## Sn<sub>3</sub>MgS<sub>4</sub> in Pm-3m, No. 221
DFT (r2SCAN) results
unit cell volume (8 atoms): 183.5 Å³

## zinc-blende CdTe in F-43m
DFT (PBE) results
unit cell volume (Z = 4): 289.9 Å³
volume per atom: 36.24 Å³

## ZnBe<sub>2</sub>Se<sub>3</sub> in Cc, No. 9
hybrid DFT (HSE06) results
unit cell volume: 453.4 Å³
number of atoms in the cell: 24
volume per atom: 18.89 Å³

## BiIO<sub>6</sub> in P312, No. 149
r2SCAN+rVV10 results
unit cell volume: 123.0 Å³
number of formula units Z: 1

## HfNb<sub>2</sub>O<sub>4</sub> in I4<sub>1</sub>/amd, No. 141
DFT (PBEsol) results
unit cell volume: 304.7 Å³
number of formula units Z: 4

## SrIr<sub>4</sub>P<sub>3</sub> in P4/mmm, No. 123
DFT (r2SCAN) results
remark: doubtful
unit cell volume: 135.7 Å³
number of atoms in the cell: 8
volume per atom: 16.96 Å³

## NbVMo in P3m1, No. 156
r2SCAN+SOC results
unit cell volume (3 atoms): 46.83 Å³

## ScAlTa2O8 in P1
DFT (PBEsol) results
unit cell volume: 124.4 Å³
number of formula units Z: 1

## V<sub>3</sub>Sb<sub>2</sub> in R-3m, No. 166
DFT (r2SCAN) results
unit cell volume (hexagonal axes): 534.0 Å³
number of atoms in the cell: 30

## Sb<sub>2</sub>Te<sub>3</sub> in R-3m, No. 166
revPBE+D3 results
unit cell volume (hexagonal axes, 15 atoms): 505.6 Å³

## ScAl<sub>3</sub>O<sub>6</sub> in Cm, No. 8
SevenNet-l3i5 (machine-learned potential) results
unit cell volume: 211.5 Å³
number of formula units Z: 2

## Mg<sub>3</sub>Y<sub>3</sub>PdSi<sub>2</sub> in P-62m, No. 189
DFT (PBEsol) results
unit cell volume (Z = 1): 188.1 Å³

## ordered Cd<sub>0.75</sub>Zn<sub>0.25</sub>S<sub>0.75</sub>Te<sub>0.25</sub> in R3m, No. 160
BLYP results
unit cell volume (hexagonal axes): 692.4 Å³
number of atoms in the cell: 24

## K2BaTe in I4/mmm
r2SCAN+rVV10 results
unit cell volume: 1422 Å³
number of formula units Z: 6
volume per atom: 59.25 Å³

## SnPbGe<sub>3</sub>Si<sub>3</sub> in Pm, No. 6
hybrid DFT (HSE06) results
unit cell volume (Z = 1): 200.4 Å³

## RhAsSe in Pca2<sub>1</sub>, No. 29
PET-MAD-S 1.6 (machine-learned potential) results
unit cell volume: 212.5 Å³
number of formula units Z: 4

## α-ZrSi in Pnma
rev-vdW-DF2 results
unit cell volume (8 atoms): 140.8 Å³

## MgLi<sub>2</sub>SnS<sub>4</sub> in I-42m, No. 121
MACE-MPA-0 (machine-learned potential) results
unit cell volume (Z = 2): 360.2 Å³
volume per atom: 22.51 Å³

## Rb2PbBr4 in Pbca
r2SCAN+rVV10 results
unit cell volume (28 atoms): 1091 Å³
volume per atom: 38.97 Å³

## Al4PAs2Sb in Pm
PET-MAD-S 1.6 (machine-learned potential) results
unit cell volume: 190.4 Å³
number of formula units Z: 1
volume per atom: 23.81 Å³

## Li<sub>2</sub>O in Fm-3m, No. 225
DFT (PBEsol) results
unit cell volume: 100.3 Å³
number of atoms in the cell: 12
volume per atom: 8.362 Å³

## NiAs-type MgTe in P6<sub>3</sub>/mmc, No. 194
hybrid DFT (HSE06) results
unit cell volume: 104.1 Å³
number of formula units Z: 2

## MnPtNi<sub>6</sub> in Pmm2, No. 25
PET-OMat-S (machine-learned potential) results
unit cell volume: 94.00 Å³
number of atoms in the cell: 8
volume per atom: 11.75 Å³

## Sm3Ga5TiO14 in P3
DFT (r2SCAN) results
unit cell volume (23 atoms): 284.7 Å³